1. ScNi5 (P6/mmm), (11-20) surface: DFT (r2SCAN) work function Φ 4.4 eV
2. orthorhombic Al6Fe5Mn (Cmmm), (001) face, MnFe2-terminated, with 3 Al beneath: DFT (r2SCAN) work function Φ 4.4 eV
3. orthorhombic Nb4TaC5 (Immm), (001) face, terminated by a half-occupied layer of TaC, with NbC beneath: DFT (r2SCAN) work function Φ 3.8 eV
4. FeCo3Ge (Cmcm), (100) surface: DFT (r2SCAN) work function Φ 4.7 eV
5. hexagonal Ta2Hf3Ge3 (P63/mcm), (11-22) face: DFT (r2SCAN) work function Φ 4.0 eV
6. tetragonal ErB2C2 (P4/mbm), (101) face, BC-terminated, with BC beneath: DFT (r2SCAN) work function Φ 4.0 eV
7. hexagonal SrC18 (P-62m), (0001) face, terminated by 6 C, with Sr beneath: r2SCAN+rVV10 work function Φ 3.5 eV
8. MgPt5Ge (P4/mmm), (001) surface, ending in half a plane of Ge over 2 Pt: DFT (r2SCAN) work function Φ 5.0 eV
9. hexagonal InAuY (P-62m), (11-21) face, AuIn-terminated, with Y beneath: DFT (r2SCAN) work function Φ 4.1 eV
10. RhPtGe4 (P4/mmm), (100) surface: DFT (r2SCAN) work function Φ 4.7 eV
11. tetragonal PdSrGe3 (I4mm), (100) face, PdSrGe3-terminated, with PdSrGe3 beneath: DFT (r2SCAN) work function Φ 3.8 eV
12. hexagonal NiTiSi (P-62m), (10-10) face, 5.2 Å thick film: DFT (r2SCAN) work function Φ 3.6 eV
13. tetragonal Al2Co3Ti5 (P4/mmm), (110) face, 6.1 Å thick film: DFT-PBEsol work function Φ 4.2 eV
14. hexagonal Ga3MnCa3Ge2 (P-62m), (10-10) face, 18.1 Å thick film: DFT (r2SCAN) work function Φ 2.9 eV
15. trigonal InTi2 (P-3m1), (10-12) face: DFT (r2SCAN) work function Φ 4.2 eV
16. MgZn2-type Mg2Ba, (10-10) face, Ba2Mg-terminated, with 2 Mg beneath: DFT (r2SCAN) work function Φ 2.3 eV
17. Ta2CoAl3 (R-3m), (01-12) surface, ending in 2 Al over Ta: DFT (r2SCAN) work function Φ 4.6 eV
18. orthorhombic ThGe2 (Cmmm), (041) face: DFT-PBEsol work function Φ 3.7 eV
19. hexagonal Ru3LaB2 (P6/mmm), (0001) face, LaB2-terminated, with 3 Ru beneath: DFT (r2SCAN) work function Φ 1.7 eV
20. orthorhombic RuZrSi2 (Cmcm), (010) face: DFT (r2SCAN) work function Φ 4.5 eV
21. Ga4Ca3Si2, thin (110)-oriented layer, roughly 8 angstroms thick, using the ordered phase's crystallographic axes, outermost calcium atoms replaced by strontium: DFT (r2SCAN) work function Φ 3.7 eV
22. hexagonal AlY6Sb2 (P-62m), (10-10) face, 14.1 Å thick film: DFT (r2SCAN) work function Φ 3.1 eV
23. tetragonal Al4Mo2Sc (I4/mmm), (101) face, 8.2 Å thick film: DFT (r2SCAN) work function Φ 4.6 eV
24. orthorhombic Al3RhYLa2Si2 (Amm2), (011) face, terminated by a half-occupied layer of Al, with Si and La beneath: DFT (r2SCAN) work function Φ 3.7 eV